DFT results

At the DFT-r2SCAN level, cubic antiperovskite Sr$_3$GeO shows a volume of the unit cell of 128.3 Å³ and a number of atoms in the cell of 5.
According to DFT-PBEsol, Co$_2$Ag$_3$Al$_3$ [#8] has a unit-cell volume of 223.7 Å³, a number of atoms in the cell of 16 and a volume per atom of 13.98 Å³.
At the EAM (force field) level, Ni$_2$Cu$_3$Al$_2$ [#160] (remark: doubtful: it relaxed to a cell whose proportions differ from the given one's by over 8%) shows a cell volume (hexagonal axes) of 271.1 Å³ and a number of formula units Z of 3.
According to DFT-HSE06, La$_2$Mn$_2$O$_3$S$_2$ [#139] (remark: not the ground state) has a conventional cell volume of 307.8 Å³ and a number of formula units Z of 2.
At the DFT-PBEsol level, mercury gallium selenide (HgGa$_2$Se$_4$) [#111] shows a volume of the unit cell of 177.8 Å³ and a number of atoms in the cell of 7.
At the r²SCAN+rVV10 level, CdSnSBr$_2$ [#63] shows a volume of the unit cell (20 atoms) of 541.4 Å³.
According to DFT-r2SCAN, Ba$_2$BiPbO$_6$ [#12] has a unit cell volume (20 atoms) of 323.7 Å³ and a volume per atom of 16.18 Å³.
According to DFT-r2SCAN, Ga3SiCN3 [Pmn21] has a unit cell volume (Z = 2) of 177.0 Å³ and a volume per atom of 11.06 Å³.